First-principles data

Compound	Space group	Case	Method	Remark	ΔHf (EF = E_VBM + Eg/2) [eV]
MgCuP	Pnma	Cu on Mg's site, in the growth that favours it most	r²SCAN with HSE06 band edges	-	0.55
chalcopyrite cadmium germanium phosphide	-	C at the P position, defect formation energy minimized over growth conditions	r²SCAN with HSE06 band edges	-	2.22
CdAl4As4Se	R3m	Sm at the Cd position, defect formation energy minimized over growth conditions	r²SCAN with HSE06 band edges	further charges may be stable	1.67
ε-bismuth(III) oxide	-	Zr at the Bi position, defect formation energy minimized over growth conditions	r²SCAN with HSE06 band edges	-	1.27
SrZnAsF	P4/nmm	Sr vacancy, defect formation energy minimized over growth conditions	r²SCAN with HSE06 band edges	-	1.15
strontium calcium phosphide (Sr2CaP2)	Ibam	interstitial Sr, defect formation energy minimized over growth conditions	r²SCAN+rVV10 with HSE06 band edges	further charges may be stable	1.67
calcium metaphosphate	Cc	H interstitial, defect formation energy minimized over growth conditions	r²SCAN with HSE06 band edges	-	1.50
neodymium iodate	P21/c	La at the Nd position, in equilibrium with the host's decomposition products	r²SCAN with HSE06 band edges	further charges may be stable	-0.01
ordered Mg0.75Zn0.25O	Pmmm	N at the O position, 2s position, fractional coordinates 0.5, 0, 0.24, optimal growth conditions for forming this defect	r²SCAN with HSE06 band edges	-	2.56
strontium dialuminate	C2/c	Al vacancy, at (0.12, 0.44, 0.77), Wyckoff 8f, defect E_form minimized over allowed chemical potentials	r²SCAN with HSE06 band edges	-	3.45
ordered Mg0.125Zn0.875Se	F-43m	Hf at the Mg position, defect formation energy minimized over growth conditions	r²SCAN with HSE06 band edges	further charges may be stable	1.05
BaBiBS4	C2/m	S vacancy, site 4i at 0.34 0 0.95, in the growth that favours it most	r²SCAN with HSE06 band edges	-	0.75